{"formula": "LiMgPdSn-type MnCoNiAl", "xc": "HISS", "magnetic moment [μB per formula unit]": 5.40}
{"formula": "tetragonal HfTaCN", "sg": "P4/mmm", "xc": "r2SCAN", "magnetic moment [μB per formula unit]": 0.00}
{"formula": "orthorhombic calcium zinc oxide (Ca2ZnO3)", "sg": "Cmc21", "xc": "HSE06", "magnetic moment [μB per formula unit]": 0.00}
{"formula": "orthorhombic Sn2Sb2O5", "sg": "Cmce", "xc": "r2SCAN+rVV10", "magnetic moment [μB per formula unit]": 0.00}
{"formula": "monoclinic Sc6SiSe5", "sg": "C2/m", "xc": "r2SCAN", "magnetic moment [μB per formula unit]": 0.00}
{"formula": "monoclinic copper magnesium sulfide (Cu2MgS2)", "sg": "C2", "xc": "r2SCAN", "magnetic moment [μB per formula unit]": 0.00}
{"formula": "orthorhombic calcium chromium telluride (CaCr2Te4)", "sg": "Imma", "xc": "r2SCAN", "magnetic moment [μB per formula unit]": 6.00}
{"formula": "monoclinic cesium rubidium gold chloride (Cs4RbAu2Cl3)", "sg": "P2/m", "xc": "r2SCAN+rVV10", "magnetic moment [μB per formula unit]": 0.00}
{"formula": "monoclinic HfTiZrNbO8", "sg": "P2", "xc": "r2SCAN", "remark": "another spin order may be lower", "magnetic moment [μB per formula unit]": 0.96}
{"formula": "monoclinic SOF2", "sg": "Cm", "xc": "r2SCAN+rVV10", "magnetic moment [μB per formula unit]": 0.00}
{"formula": "tetragonal Ba4Fe2Te4I5", "sg": "I4/m", "xc": "r2SCAN+rVV10", "magnetic moment [μB per formula unit]": 0.00}
{"formula": "rhombohedral manganese iron oxide (Mn3Fe3O8)", "sg": "R-3m", "xc": "HSE06", "remark": "not the ground state", "magnetic moment [μB per formula unit]": 27.96}